{"formula": "monoclinic Cu2HgSiSe3S", "sg": "Cm, #8", "xc": "DFT (r2SCAN)", "field gradient Vzz (S) [×10²¹ V/m²]": 9.02, "field gradient's asymmetry (S)": 0.34, "quadrupole coupling size (S) [MHz]": 15.1, "highest NQR line (S) [MHz]": 7.71}
{"formula": "tetragonal EuPdAl4Si2", "sg": "P4/mmm, #123", "xc": "DFT (r2SCAN)", "field gradient Vzz (Eu) [×10²¹ V/m²]": 4.49, "field gradient's asymmetry (Eu)": 0.00, "quadrupole coupling size (Eu) [MHz]": 98.1, "highest NQR line (Eu) [MHz]": 29.4, "field gradient Vzz (Pd) [×10²¹ V/m²]": 1.47, "field gradient's asymmetry (Pd)": 0.00}
{"formula": "hexagonal Laves phase YOs2", "xc": "DFT (r2SCAN)", "field gradient Vzz (Y) [×10²¹ V/m²]": -0.65, "field gradient's asymmetry (Y)": 0.00}
{"formula": "hexagonal SnVSe2", "sg": "P63/mmc, #194", "xc": "DFT (r2SCAN)", "field gradient Vzz (Se) [×10²¹ V/m²]": 3.46, "field gradient's asymmetry (Se)": 0.35}
{"formula": "Sr2CrO4", "sg": "P21/c", "xc": "r2SCAN+U", "field gradient Vzz (Cr) [×10²¹ V/m²]": 1.54, "field gradient's asymmetry (Cr)": 0.55, "quadrupole coupling size (Cr) [MHz]": 5.60, "highest NQR line (Cr) [MHz]": 2.94}
{"formula": "Pd2Pt8Ge", "sg": "C2/m", "xc": "DFT (r2SCAN)", "field gradient Vzz (Pd) [×10²¹ V/m²]": 1.97, "quadrupole coupling size (Pd) [MHz]": 31.4, "highest NQR line (Pd) [MHz]": 9.34, "field gradient Vzz (Ge) [×10²¹ V/m²]": -3.89, "field gradient's asymmetry (Ge)": 0.88}
{"formula": "monoclinic SrFeBP2O8(OH)2", "sg": "C2/c, #15", "xc": "r2SCAN+U", "field gradient Vzz (H) [×10²¹ V/m²]": 2.98, "field gradient's asymmetry (H)": 0.14, "quadrupole coupling size (H) [MHz]": 0.206, "highest NQR line (H) [MHz]": 0.162, "field gradient Vzz (B) [×10²¹ V/m²]": -0.45, "field gradient's asymmetry (B)": 0.96}
{"formula": "tetragonal LaRuIrP2", "sg": "I-4m2, #119", "xc": "DFT (r2SCAN)", "field gradient Vzz (P) [×10²¹ V/m²]": 1.86, "field gradient's asymmetry (P)": 0.59}
{"formula": "monoclinic Rb2CdThS4", "sg": "P2/m, #10", "xc": "r2SCAN+rVV10", "field gradient Vzz (Cd) [×10²¹ V/m²]": 5.66, "field gradient's asymmetry (Cd)": 0.54, "field gradient Vzz (Th) [×10²¹ V/m²]": 14.0, "field gradient's asymmetry (Th)": 0.16, "quadrupole coupling size (Th) [MHz]": 1054, "highest NQR line (Th) [MHz]": 315}
{"formula": "Hf3AuC", "sg": "Cmcm", "xc": "DFT (r2SCAN)", "field gradient Vzz (C) [×10²¹ V/m²]": 0.28}
{"formula": "tetragonal Cu4In", "sg": "I4/m, #87", "xc": "DFT (r2SCAN)", "field gradient Vzz (Cu) [×10²¹ V/m²]": 1.25, "field gradient's asymmetry (Cu)": 0.81, "quadrupole coupling size (Cu) [MHz]": 6.66, "highest NQR line (Cu) [MHz]": 3.68, "field gradient Vzz (In) [×10²¹ V/m²]": 1.82, "field gradient's asymmetry (In)": 0.00}
{"formula": "orthorhombic Tm(SeO3)Cl", "sg": "Pnma, #62", "xc": "DFT (r2SCAN)", "field gradient Vzz (Se) [×10²¹ V/m²]": -36.0, "field gradient's asymmetry (Se)": 0.17, "field gradient Vzz (Cl) [×10²¹ V/m²]": 5.74, "field gradient's asymmetry (Cl)": 0.30, "quadrupole coupling size (Cl) [MHz]": 11.3, "highest NQR line (Cl) [MHz]": 5.76}